crystal, space group, method, "electrons per atom (filled shells, Ag 4d)", "band centre from the Fermi level (filled shells, Ag 4d) [eV]", "electrons per atom (filled shells, Au 5d)", "band centre from the Fermi level (filled shells, Au 5d) [eV]", "electrons per atom (filled shells, Bi 6s)", "band centre from the Fermi level (filled shells, Bi 6s) [eV]"
Ag14AuBi, Amm2, r²SCAN, 9.9, -4.72, 9.7, -4.49, 1.9, -11.22